First-principles data

HSE06 gives the In 3d5/2 XPS peak of tetragonal InS (I4/mmm, no. 139) a binding energy E_B (E_VBM = 0) of 441.63 eV. r2SCAN gives the Sc 2p XPS peak of cubic Sc4C3 (I-43d, no. 220) (reference: scandium, in space group 194) a binding energy E_B (E_VBM = 0) of 398.56 eV, a core-level shift (CLS) of 0.26 eV, a core-level shift excluding final-state screening of -0.77 eV and a BE shift due to core-hole screening of 1.03 eV. HSE06 predicts that the O 1s core level of LiBF4·H2O (Pnna) has a binding energy E_B (E_VBM = 0) of 528.62 eV. r2SCAN predicts that the O 1s XPS peak of montroydite (HgO) (Pnma, no. 62) (reference: IrO2, in space group 136) has a binding energy E_B (E_VBM = 0) of 528.52 eV, a core-level shift (CLS) of -1.48 eV, a core-level shift excluding final-state screening of -2.03 eV and a BE shift due to core-hole screening of 0.54 eV. HSE06 gives the Ti 2p3/2 XPS peak of cubic Zn2Ti3O8 a binding energy E_B (E_VBM = 0) of 455.00 eV. r2SCAN gives the O 1s core level of Sr4Nb2O9 (P63/m) (reference: IrO2, in space group 136) a binding energy E_B (E_VBM = 0) of 527.66 eV, a core-level shift (CLS) of -2.34 eV, a core-level shift excluding final-state screening of -3.85 eV and a BE shift due to core-hole screening of 1.51 eV. r2SCAN gives the Si 2p XPS peak of hexagonal Mg9Si5 (P6_3/m, no. 176) (reference: silicon, in space group 227) a binding energy E_B (E_VBM = 0) of 98.27 eV, a core-level shift (CLS) of -0.52 eV, a core-level shift excluding final-state screening of -0.16 eV and a BE shift due to core-hole screening of -0.35 eV. r2SCAN predicts that the S 2p XPS peak of hexagonal GaS (reference: 2H-TaS2, in space group 194) has a binding energy E_B (E_VBM = 0) of 161.79 eV, a core-level shift (CLS) of 0.98 eV, a core-level shift excluding final-state screening of 0.35 eV and a BE shift due to core-hole screening of 0.63 eV. HSE06 gives the O 1s core level of Gd2Mo3O12 (P-421m) a binding energy E_B (E_VBM = 0) of 526.57 eV. HSE06 predicts that the S 2p3/2 XPS peak of sulvanite-type Cu3TaS4 (P-43m, no. 215) has a binding energy E_B (E_VBM = 0) of 160.93 eV. r2SCAN predicts that the Ag 3d XPS peak of tetragonal AgMg2GaTe4 (I-42m, no. 121) (reference: silver, in space group 225) has a binding energy E_B (E_VBM = 0) of 367.46 eV, a core-level shift (CLS) of -0.84 eV, a core-level shift excluding final-state screening of -1.65 eV and a BE shift due to core-hole screening of 0.80 eV. r2SCAN+U predicts that the Ni 2p3/2 core level of NiAl2O4 (Imma) has a binding energy E_B (E_VBM = 0) of 856.20 eV.